In experiments on CaMoO3 (perovskite type, Pnma), the density is 5.171 g/cm³ (X-ray cell volume). r2SCAN+U gives CaMoO3 (P-1) an energy above hull (E_hull) of 0.0 meV/atom and a mass density of 5.08 g/cm³.

DFT (r2SCAN) gives MgZr₂Cu₂ (No. 136) a logarithmic volume derivative of the magnetic moment of 1.62 and a bulk modulus of elasticity of 105 GPa.

DFT (r2SCAN) gives FeB₂ (No. 62) (at a temperature of 300 K) an upper cut-off frequency enclosing 50% of the integrated spectral thermal conductivity κ(ω) for 100 nm grains of 221 cm-1 and an upper cut-off frequency enclosing 90% of the integrated spectral thermal conductivity κ(ω) for 100 nm grains of 342 cm-1.

r2SCAN with HSE06 band edges gives In vacancy in CuAu-ordered CuInS2 (P-4m2) (remark: further charges may be stable) a number of unpaired electrons in the 0 charge state of 1, a number of unpaired electrons in the -1 charge state of 0.00, a number of unpaired electrons in the -2 charge state of 1 and a number of unpaired electrons in the -3 charge state of 0.00.

DFT (r2SCAN) predicts that MgCdZn₂S₄ (No. 121) has a formation energy per atom of -1.1 eV atom⁻¹.

r2SCAN+rVV10 gives Hg₃ZrSe₂Cl₆ (No. 164) a hole effective mass in the ab plane of 1.9 m_e and a mh* along c of 1.6 m_e.

r2SCAN+rVV10 gives La4SiTe2S (P2/m) a volume of 31 Å³ per atom.

r2SCAN+U predicts that BaCo(PO₄)₂ (No. 148) (at a temperature of 600 K) has a median speed of heat-carrying phonons along the highest-κ direction of 2.2 km/s and a median lifetime of phonons carrying heat along the best-conducting direction of 1.9 ps.

GW (G0W0@r2SCAN) predicts that Rb₂Te₅ (No. 12) has a calculated min. direct gap of 1.22 eV, a quasiparticle weight at the valence band maximum of 0.73, a quasiparticle renormalization factor Z at the CBM of 0.74, a calculated band gap in the presence of spin-orbit coupling of 0.91 eV and a calculated Eg^dir (with SOC) of 1.18 eV.

r2SCAN+U+rVV10 shifted to the HSE06 gap predicts that KMgVCl₆ (No. 15) has a n (λ = 589 nm, E at 17° to c) of 1.72, a principal refractive index at 589 nm (17° from a) of 1.74 and a RI at 589 nm (vibration direction 3° from b) of 1.74.

DFT (r2SCAN) gives HfCrFeAl (No. 216) an a-axis lattice constant of 6.174 angstrom.

DFT (r2SCAN) gives YPtIn₅ (No. 123) a DOS at the Fermi level (SOC included) of 0.38 per eV per atom.

DFT (r2SCAN) gives Gd3YO6 (R-3) (at 600 K) a lattice thermal conductivity κL of an individual 100 nm crystallite along the a axis of 3.3 W m⁻¹ K⁻¹, a single-grain lattice thermal conductivity κl (b axis, 100 nm grain) of 3.3 W m⁻¹ K⁻¹ and a c-axis κph within one 100 nm crystallite of 3.0 W m⁻¹ K⁻¹.

DFT (r2SCAN) predicts that NiV2S4 (C2/m) has a resistivity–mean free path product along the worst axis of 168 ×10⁻¹⁶ Ω m² and a spin polarization of the current of 100 %.

DFT (r2SCAN) predicts that Co₂CuGe (No. 139) has an abs(CQ) for Cu of 2.81 MHz, a highest-frequency Cu NQR line of 1.41 MHz, an electric field gradient Vzz at Ge of -1.39 ×10²¹ V/m², a Ge quadrupolar asymmetry parameter ηQ of 0.00, an abs(CQ) for Ge of 6.57 MHz and a highest-frequency Ge NQR line of 1.09 MHz.

r2SCAN shifted to the HSE06 gap gives Mn₂ZrS₄ (No. 91) a RI (long-wavelength limit) of 2.74, a high-frequency dielectric constant ε∞ of 7.50, a 589 nm refractive index of 3.18, a Δn(λ → ∞) of 0.014, a Δn at 589 nm of 0.035 and an optical absorption edge at 1 μm⁻¹ (direct transitions only) of 1.72 eV.